With harmonic phonons (r2SCAN+rVV10, with PBEsol+U's Born charges), we obtain for Tb₄FeCr₃O₁₂ (space group P1̄, No. 2) (element: Tb) an ω_upper/ω_lower of the lowest phonon gap (r2SCAN, 1 if none) of 1.08, a zero-point vibrational energy (ZPVE) from the r2SCAN meta-GGA of 66.2 meV per atom, a phonon entropy at 298 K calculated with r2SCAN of 376 J/(mol K), an isochoric heat capacity at 298 K from r2SCAN harmonic lattice dynamics of 382 J/(mol K), a r2SCAN Tb-projected mean phonon frequency ⟨ω⟩ of 137 cm-1 and a terbium mean force constant ⟨F⟩ calculated with r2SCAN of 231 N/m.
Calculations on half-Heusler TiFeSb with r2SCAN, harmonic yield an ω_upper/ω_lower of the lowest phonon gap (r2SCAN, 1 if none) of 1.06, a zero-point vibrational energy (ZPVE) from the r2SCAN meta-GGA of 34.2 meV per atom and a phonon entropy at 298 K calculated with r2SCAN of 91.5 J/(mol K).
With r2SCAN, harmonic, we obtain for DyCu₂BS₄ (space group P3₁21, No. 152) (element: Dy) an ω_upper/ω_lower of the lowest phonon gap (r2SCAN, 1 if none) of 1.13, a zero-point vibrational energy (ZPVE) from the r2SCAN meta-GGA of 49.0 meV per atom, a phonon entropy at 298 K calculated with r2SCAN of 226.4 J/(mol K), a r2SCAN Dy-projected mean phonon frequency ⟨ω⟩ of 75 cm-1, a dysprosium mean force constant ⟨F⟩ calculated with r2SCAN of 64 N/m and an RMS displacement of Dy along one axis at 0 K (r2SCAN) of 0.0397 Å.
With r2SCAN+rVV10, harmonic, we obtain for Y₅SbTe₄ (space group I4/m, No. 87) (element: Te) an ω_upper/ω_lower of the lowest phonon gap (r2SCAN, 1 if none) of 1, a zero-point vibrational energy (ZPVE) from the r2SCAN meta-GGA of 21.3 meV per atom, a phonon entropy at 298 K calculated with r2SCAN of 425 J/(mol K), a r2SCAN Te-projected mean phonon frequency ⟨ω⟩ of 113 cm-1, a tellurium mean force constant ⟨F⟩ calculated with r2SCAN of 110 N/m and an RMS displacement of Te along one axis at 0 K (r2SCAN) of 0.0382 Å.
With r2SCAN, harmonic, we obtain for CaHoCd₄ (space group P6/mmm, No. 191) an ω_upper/ω_lower of the lowest phonon gap (r2SCAN, 1 if none) of 1, a zero-point vibrational energy (ZPVE) from the r2SCAN meta-GGA of 18.6 meV per atom and a phonon entropy at 298 K calculated with r2SCAN of 273.6 J/(mol K).
With r2SCAN+rVV10, harmonic, we obtain for CuHg₂AlTe₄ (space group I4̄, No. 82) (element: Hg) an ω_upper/ω_lower of the lowest phonon gap (r2SCAN, 1 if none) of 1.11, a zero-point vibrational energy (ZPVE) from the r2SCAN meta-GGA of 22.6 meV per atom, a phonon entropy at 298 K calculated with r2SCAN of 362.4 J/(mol K), a r2SCAN Hg-projected mean phonon frequency ⟨ω⟩ of 60 cm-1, a mercury mean force constant ⟨F⟩ calculated with r2SCAN of 63 N/m and an RMS displacement of Hg along one axis at 0 K (r2SCAN) of 0.0461 Å.
With r2SCAN, harmonic, we obtain for Ag₂S (space group P2₁2₁2₁, No. 19) an ω_upper/ω_lower of the lowest phonon gap (r2SCAN, 1 if none) of 1.42, a zero-point vibrational energy (ZPVE) from the r2SCAN meta-GGA of 22.9 meV per atom and a phonon entropy at 298 K calculated with r2SCAN of 135.6 J/(mol K). As measured, Ag2S (alpha orthorhombic, P21/c) has a standard entropy of 144.01 J/(mol K).
With r2SCAN, harmonic, we obtain for La₃RuIn (space group P6₃/mmc, No. 194) an ω_upper/ω_lower of the lowest phonon gap (r2SCAN, 1 if none) of 1, a zero-point vibrational energy (ZPVE) from the r2SCAN meta-GGA of 15.3 meV per atom and a phonon entropy at 298 K calculated with r2SCAN of 251.0 J/(mol K).
Calculations on half-Heusler MgPtSb (space group F4̄3m, No. 216) with r2SCAN, harmonic yield an ω_upper/ω_lower of the lowest phonon gap (r2SCAN, 1 if none) of 1.07, a zero-point vibrational energy (ZPVE) from the r2SCAN meta-GGA of 28.3 meV per atom and a phonon entropy at 298 K calculated with r2SCAN of 109.5 J/(mol K).
With r2SCAN, harmonic, we obtain for SrWSiN4 (space group P63) an ω_upper/ω_lower of the lowest phonon gap (r2SCAN, 1 if none) of 1.03, a zero-point vibrational energy (ZPVE) from the r2SCAN meta-GGA of 82.1 meV per atom and a phonon entropy at 298 K calculated with r2SCAN of 136.5 J/(mol K).
With harmonic phonons (r2SCAN, with PBEsol+U's Born charges), we obtain for NiSO₄ (space group Cmcm, No. 63) an ω_upper/ω_lower of the lowest phonon gap (r2SCAN, 1 if none) of 1.16, a zero-point vibrational energy (ZPVE) from the r2SCAN meta-GGA of 94.4 meV per atom, a phonon entropy at 298 K calculated with r2SCAN of 91.2 J/(mol K) and an isochoric heat capacity at 298 K from r2SCAN harmonic lattice dynamics of 96.0 J/(mol K). Measurements on it find a standard entropy of 92 J/(mol K) (298.15 K) and a heat capacity of 97.7 J/(mol K) (298.15 K).
With r2SCAN, harmonic, we obtain for MgZr₂H₆ (space group R3̄m, No. 166) (element: H) an ω_upper/ω_lower of the lowest phonon gap (r2SCAN, 1 if none) of 2.29, a zero-point vibrational energy (ZPVE) from the r2SCAN meta-GGA of 149.6 meV per atom, a phonon entropy at 298 K calculated with r2SCAN of 96.3 J/(mol K), a r2SCAN H-projected mean phonon frequency ⟨ω⟩ of 1111 cm-1, a hydrogen mean force constant ⟨F⟩ calculated with r2SCAN of 76 N/m and an RMS displacement of H along one axis at 0 K (r2SCAN) of 0.127 Å.
With r2SCAN, harmonic, we obtain for Ti5Si2N3 (space group R-3m) (element: Si) an ω_upper/ω_lower of the lowest phonon gap (r2SCAN, 1 if none) of 1.02, a zero-point vibrational energy (ZPVE) from the r2SCAN meta-GGA of 66.0 meV per atom, a phonon entropy at 298 K calculated with r2SCAN of 174 J/(mol K), a r2SCAN Si-projected mean phonon frequency ⟨ω⟩ of 249 cm-1, a silicon mean force constant ⟨F⟩ calculated with r2SCAN of 122 N/m and an RMS displacement of Si along one axis at 0 K (r2SCAN) of 0.0541 Å.
With r2SCAN+rVV10, harmonic, we obtain for MgB₂O₄ (space group C2/c, No. 15) an ω_upper/ω_lower of the lowest phonon gap (r2SCAN, 1 if none) of 1, a zero-point vibrational energy (ZPVE) from the r2SCAN meta-GGA of 116.8 meV per atom and a phonon entropy at 298 K calculated with r2SCAN of 62.3 J/(mol K).
With r2SCAN, harmonic, we obtain for TiCo₄BeGa₂ (space group P4/mmm, No. 123) an ω_upper/ω_lower of the lowest phonon gap (r2SCAN, 1 if none) of 1.08, a zero-point vibrational energy (ZPVE) from the r2SCAN meta-GGA of 44.6 meV per atom, a phonon entropy at 298 K calculated with r2SCAN of 194.4 J/(mol K) and a volumetric heat capacity at 298 K in the harmonic approximation (r2SCAN) of 3.26 MJ/(m³·K).
With r2SCAN, harmonic, we obtain for Sr₂C₁₂HF (space group P6̄m2, No. 187) (element: Sr) an ω_upper/ω_lower of the lowest phonon gap (r2SCAN, 1 if none) of 1, a zero-point vibrational energy (ZPVE) from the r2SCAN meta-GGA of 136.5 meV per atom, a phonon entropy at 298 K calculated with r2SCAN of 189 J/(mol K), a r2SCAN Sr-projected mean phonon frequency ⟨ω⟩ of 100 cm-1, a strontium mean force constant ⟨F⟩ calculated with r2SCAN of 64 N/m and an RMS displacement of Sr along one axis at 0 K (r2SCAN) of 0.0468 Å.